* potassium tin iridium chloride (K3SnIrCl8) [Pmn21, #31]: r2SCAN+rVV10 convex hull distance ΔE_hull 45 meV/atom, atomization energy per atom 3.51 eV/atom, crystallographic density Dx 3.44 g/cm³, formation energy per atom including spin-orbit coupling -1.639 eV/atom
* indium selenide (In2Se5) [C2/m, #12]: r2SCAN+rVV10 convex hull distance ΔE_hull 55 meV/atom, atomization energy per atom 3.11 eV/atom, crystallographic density Dx 5.44 g/cm³
* thallium neptunium vanadium chloride (TlNpVCl6) [P-31c, #163]: r2SCAN+U+rVV10 convex hull distance ΔE_hull 83 meV/atom, crystallographic density Dx 4.33 g/cm³, formation energy per atom including spin-orbit coupling -1.768 eV/atom
* neptunium chloride (NpCl5) [I4/m, #87]: r2SCAN+rVV10 convex hull distance ΔE_hull 36 meV/atom, atomization energy per atom 3.74 eV/atom, crystallographic density Dx 3.97 g/cm³, formation energy per atom including spin-orbit coupling -1.848 eV/atom
* AgScSnS3 [Cmcm]: r²SCAN convex hull distance ΔE_hull 39 meV/atom, atomization energy per atom 4.25 eV/atom, crystallographic density Dx 4.52 g/cm³, formation energy per atom including spin-orbit coupling -1.080 eV/atom
* ClF2Li6N [C2/m, #12]: r²SCAN convex hull distance ΔE_hull 78 meV/atom, atomization energy per atom 3.52 eV/atom, crystallographic density Dx 1.68 g/cm³
* C14H12BrClN2O4 [P21, #4]: r2SCAN+rVV10 convex hull distance ΔE_hull 329 meV/atom, atomization energy per atom 4.91 eV/atom, crystallographic density Dx 1.77 g/cm³
* rubidium bismuth chloride (Rb3BiCl6) [P21/c, #14]: r2SCAN+rVV10 convex hull distance ΔE_hull 20 meV/atom, atomization energy per atom 3.20 eV/atom, crystallographic density Dx 3.33 g/cm³, formation energy per atom including spin-orbit coupling -1.868 eV/atom; vs observed: Rb3BiCl6 (phase not stated): density 3.24 g/cm³ (298 K, pycnometry)
* potassium copper nickel fluoride (K4CuNi3F12) [Im-3m, #229]: r2SCAN+U convex hull distance ΔE_hull 13 meV/atom, crystallographic density Dx 4.00 g/cm³
* C5H6ClN3 [P21/c, #14]: r2SCAN+rVV10 convex hull distance ΔE_hull 259 meV/atom, atomization energy per atom 4.65 eV/atom, crystallographic density Dx 1.57 g/cm³
* Cm2Br3 [C2/m, #12]: r2SCAN+rVV10 convex hull distance ΔE_hull 35 meV/atom, atomization energy per atom 4.16 eV/atom, crystallographic density Dx 7.95 g/cm³, net magnetic moment 0.00 μB per formula unit, formation energy per atom including spin-orbit coupling -1.586 eV/atom
* BaLa2TeO7 [P21/c]: r²SCAN convex hull distance ΔE_hull 0.0 meV/atom, atomization energy per atom 5.77 eV/atom, crystallographic density Dx 6.67 g/cm³, formation energy per atom including spin-orbit coupling -2.851 eV/atom
* rubidium thallium uranium chloride (RbTl2UCl8) [P2/m, #10]: r2SCAN+rVV10 convex hull distance ΔE_hull 73 meV/atom, atomization energy per atom 3.60 eV/atom, crystallographic density Dx 4.29 g/cm³, formation energy per atom including spin-orbit coupling -1.749 eV/atom
* RaCuFeF7 [C2]: r2SCAN+U convex hull distance ΔE_hull 0.0 meV/atom, crystallographic density Dx 5.82 g/cm³, formation energy per atom including spin-orbit coupling -2.903 eV/atom
* barium copper fluoride (BaCu3F9) [Amm2, #38]: r²SCAN convex hull distance ΔE_hull 99 meV/atom, atomization energy per atom 3.95 eV/atom, crystallographic density Dx 4.64 g/cm³
* potassium lithium barium chloride (KLiBaCl4) [P21/m, #11]: r2SCAN+rVV10 convex hull distance ΔE_hull 40 meV/atom, atomization energy per atom 3.95 eV/atom, crystallographic density Dx 2.92 g/cm³
* lithium tungsten fluoride (Li3WF7) [R3m, #160]: r2SCAN+U convex hull distance ΔE_hull 55 meV/atom, crystallographic density Dx 4.30 g/cm³
* potassium iron rhodium chloride (KFeRhCl6) [P312, #149]: r2SCAN+U+rVV10 convex hull distance ΔE_hull 32 meV/atom, crystallographic density Dx 2.94 g/cm³
* PdAlCrO6 [P42nm]: r²SCAN convex hull distance ΔE_hull 51 meV/atom, atomization energy per atom 4.90 eV/atom, crystallographic density Dx 5.44 g/cm³
* Na2MnCl4 [Pbam]: r2SCAN+U convex hull distance ΔE_hull 8 meV/atom, crystallographic density Dx 2.55 g/cm³; vs observed: density 2.54 g/cm³ (Sr2PbO4 type, single crystal, X-ray density)
* Ra2CmRuO6 [Fm-3m, #225]: r²SCAN convex hull distance ΔE_hull 0.0 meV/atom, atomization energy per atom 5.59 eV/atom, crystallographic density Dx 9.58 g/cm³, net magnetic moment 4 μB per formula unit, formation energy per atom including spin-orbit coupling -2.584 eV/atom
* potassium indium chloride (K4InCl5) [C2/m, #12]: r2SCAN+rVV10 convex hull distance ΔE_hull 33 meV/atom, atomization energy per atom 3.30 eV/atom, crystallographic density Dx 2.43 g/cm³
* F5KORb2Zr [I4mm, #107]: r²SCAN convex hull distance ΔE_hull 32 meV/atom, atomization energy per atom 4.88 eV/atom, crystallographic density Dx 3.57 g/cm³
* AuRbSSe2 [C2/c, #15]: r2SCAN+rVV10 convex hull distance ΔE_hull 62 meV/atom, atomization energy per atom 3.12 eV/atom, crystallographic density Dx 5.42 g/cm³, formation energy per atom including spin-orbit coupling -0.487 eV/atom
* C16H20N2O2 [P1, #1]: r2SCAN+rVV10 convex hull distance ΔE_hull 133 meV/atom, atomization energy per atom 4.82 eV/atom, crystallographic density Dx 1.37 g/cm³
* INb2Te6 [P21/c, #14]: r2SCAN+rVV10 convex hull distance ΔE_hull 0.0 meV/atom, atomization energy per atom 3.79 eV/atom, crystallographic density Dx 6.37 g/cm³, formation energy per atom including spin-orbit coupling -0.445 eV/atom
* Ca2Cl2O2 [C2/m, #12]: r2SCAN+rVV10 convex hull distance ΔE_hull 41 meV/atom, atomization energy per atom 4.62 eV/atom, crystallographic density Dx 2.64 g/cm³
* nickel zirconium fluoride (NiZrF6) [R-3, #148]: r2SCAN+U convex hull distance ΔE_hull 19 meV/atom, crystallographic density Dx 3.81 g/cm³
* C2H6ClCuSe [P21/c]: r2SCAN+rVV10 convex hull distance ΔE_hull 66 meV/atom, atomization energy per atom 3.66 eV/atom, crystallographic density Dx 2.71 g/cm³
* rubidium lanthanum uranium telluride (Rb2LaUTe4) [P2/m, #10]: r2SCAN+rVV10 convex hull distance ΔE_hull 0.0 meV/atom, atomization energy per atom 4.23 eV/atom, crystallographic density Dx 5.52 g/cm³, formation energy per atom including spin-orbit coupling -1.471 eV/atom
* CuNa2O7P2 [C2/c, #15]: r2SCAN+U convex hull distance ΔE_hull 0.0 meV/atom, crystallographic density Dx 3.09 g/cm³
* H4NNiSe4W [P1, #1]: r2SCAN+rVV10 convex hull distance ΔE_hull 43 meV/atom, atomization energy per atom 3.85 eV/atom, crystallographic density Dx 5.08 g/cm³, formation energy per atom including spin-orbit coupling -0.364 eV/atom